At the r2SCAN level, Ga3AlNAs3 [R3m] shows a volume of the unit cell (hexagonal axes) of 477.6 Å³, a number of atoms in the cell of 24 and a volume per atom of 19.90 Å³.

At the BLYP level, antiperovskite Sc3BIn shows a unit cell volume (Z = 1) of 106.5 Å³.

At the PET-OMat-S (machine-learned potential) level, Cd2SSe [I41/amd] shows a volume of the unit cell of 356.8 Å³, a number of atoms in the cell of 16 and a volume per atom of 22.30 Å³.

According to PBE, Sc4Ir5In [R-3m] has a unit-cell volume (hexagonal axes, Z = 3) of 505.2 Å³ and a volume per atom of 16.84 Å³.

At the MACE-MPA-0 (machine-learned potential) level, LaAu2ZnGe [P4/nmm] shows a cell volume V (10 atoms) of 214.2 Å³.

At the r2SCAN+rVV10 level, tin(II) bromide [Pnma] shows a volume of the conventional unit cell (Z = 4) of 374.8 Å³.

At the WC level, AsSeF [P63mc] shows a conventional cell volume (6 atoms) of 116.6 Å³.

According to MS-PBEl, IrCoZnGa [F-43m] has a unit cell volume of 202.8 Å³ and a number of formula units Z of 4.

At the r2SCAN level, Ge2SiN4 [Imma] shows a cell volume V of 261.0 Å³, a number of atoms in the cell of 28 and a volume per atom of 9.322 Å³.

According to PBE, RuAg2 [Fm-3m] has a volume of the conventional unit cell of 241.8 Å³ and a number of formula units Z of 4.

According to r2SCAN+D4, AuAlS2 [Pccm] has a unit cell volume (Z = 2) of 178.5 Å³.

According to PET-MAD-S 1.6 (machine-learned potential), LaAgCuGa3 [P-6m2] has a unit-cell volume (Z = 1) of 111.3 Å³.